Computed values

Q: What does r²SCAN give for monoclinic CaCuO2 (P21/m, no. 11) (at 4 GPa)?
A: The maximum distance from Cu to its first-shell neighbors is 1.863 angstrom and the (V − V_0)/V_0 is -4.456 %.